| compound | symmetry | method | energy above the convex hull [meV atom⁻¹] | cohesive energy per atom [eV per atom] | density ρ [g/cm^3] | formation energy E<sub>f</sub> calculated with spin–orbit coupling (SOC) [eV per atom] |
|---|---|---|---|---|---|---|
| Rb<sub>2</sub>LiGdI<sub>6</sub> | Fm-3m | r2SCAN+rVV10 | 41 | 3.21 | 4.39 | -1.569 |